We ran r²SCAN+rVV10 with HSE06 band edges on a Ge-on-As substitution in As1 In1 S3 in Pnma (remark: further charges may be stable) and found that its FWHM at 300 K of the luminescence from electron capture by a centre of charge 0 is 0.41 eV.
When Tl on Pb's site in α-PbO in P4/nmm is calculated with HSE (remark: further charges may be stable), the FWHM at 300 K of the luminescence from electron capture by a centre of charge 0 is 0.42 eV.